Computed values

- MgCd2Se3 (space group Cmc21): r²SCAN unit cell volume (Z = 4) 671.1 Å³
- Sc₂PI₃ (space group P4/mmm): GGA-PBE cell volume (6 atoms) 182.0 Å³
- Hf₆Co₇Ga₈Al₈ (space group Fm-3m): GGA-PBE cell volume 1728 Å³, number of atoms in the cell 116, volume per atom 14.90 Å³
- Sr₂HfTiO₆ (space group Fm-3m): SevenNet-0 (machine-learned potential) unit cell volume 527.4 Å³, number of formula units Z 4
- YNiSn (space group P-62m): r²SCAN volume of the unit cell 178.6 Å³, number of atoms in the cell 9, volume per atom 19.84 Å³
- Na2CaP4O12 (space group P4/nbm): r²SCAN volume of the unit cell 460.6 Å³, number of atoms in the cell 38
- VWGe₄ (space group C2/m): HSE12 unit cell volume (Z = 2) 173.9 Å³
- LaNi₂Sb₂ (space group I4/mmm): DFT-LDA unit-cell volume 194.0 Å³, number of formula units Z 2
- Fe₄Pd₅Pt₄ (space group I4/m): r²SCAN unit-cell volume 374.4 Å³, number of formula units Z 2
- α-strontium phosphate: optB88-vdW unit cell volume (hexagonal axes, 39 atoms) 502.7 Å³
- TaRuRh₂ (space group Cmcm): SOGGA unit cell volume (16 atoms) 226.2 Å³, volume per atom 14.13 Å³
- inverse perovskite Ba₃PbO: MACE-MPA-0 (machine-learned potential) unit cell volume (Z = 1) 169.5 Å³